Computed values

With ensemble Monte Carlo (on r2SCAN's valleys corrected by HSE06), we obtain for Mg2SiO4 (Fd-3m) (bands: hse06, direction: fastest, kelvin: 300, field: 100, length: 50) an electron vd,max of 2.41 10⁷ cm/s, a field strength at which the electron drift velocity rises to 90% of its maximum of 730 kV/cm, an electric field at peak electron drift velocity of 1000 kV/cm, a (v_peak − vd(2E_peak))/v_peak for electrons of 27 %, an electron drift velocity at 100 kV/cm of 1.05 10⁷ cm/s and a mean electron energy ⟨E⟩ (F = 100 kV/cm) of 0.054 eV.
Calculations on ordered Mg0.5Zn0.5S (Pna21) (bands: hse06, direction: fastest, kelvin: 300, field: 100, length: 50) with ensemble Monte Carlo (on r2SCAN's valleys corrected by HSE06) yield an electron vd,max of 1.81 10⁷ cm/s, a field strength at which the electron drift velocity rises to 90% of its maximum of 89 kV/cm, an electric field at peak electron drift velocity of 120 kV/cm, a (v_peak − vd(2E_peak))/v_peak for electrons of 40 %, an electron drift velocity at 100 kV/cm of 1.74 10⁷ cm/s and a mean electron energy ⟨E⟩ (F = 100 kV/cm) of 0.191 eV.
With ensemble Monte Carlo (on r2SCAN's valleys corrected by HSE06), we obtain for LiGa2AlAs2Te2 (Pmc21) (bands: hse06, direction: fastest, kelvin: 300, field: 100, length: 50) an electron vd,max of 1.08 10⁷ cm/s, a field strength at which the electron drift velocity rises to 90% of its maximum of 17 kV/cm, a (v_peak − vd(2E_peak))/v_peak for electrons of 11 %, an electron drift velocity at 100 kV/cm of 0.94 10⁷ cm/s, a mean electron energy ⟨E⟩ (F = 100 kV/cm) of 0.368 eV and an average electron transit velocity for the first 50 nm traveled in a 100 kV/cm field of 1.84 10⁷ cm/s.
Calculations on chalcopyrite AgInS2 (I-42d) (bands: hse06, direction: fastest, kelvin: 300, field: 100, length: 50, height: 0.6) with ensemble Monte Carlo (on r2SCAN's valleys corrected by HSE06, with an input set by hand) (remark: with an input chosen by hand, still rising where the simulation ends) yield an electron vd,max of 1.72 10⁷ cm/s.